compound & symmetry & system & theory & H$_2$O adsorption energy E$_{ads}$ by machine-learned force field (MLFF-optimised geometry, not re-optimised with DFT) [eV] & NH$_3$ adsorption energy E$_{ads}$ by machine-learned force field (MLFF-optimised geometry, not re-optimised with DFT) [eV] & H$_2$O adsorption energy minus NH$_3$ adsorption energy from a machine learning potential on its own optimised structure without DFT reoptimisation [eV] \\
\hline
Ir$_8$Ge$_7$B & Pm & (021) face, slab: large & learned potential, on a structure that it relaxed and DFT didn't & -0.44 & -0.96 & 0.52 \\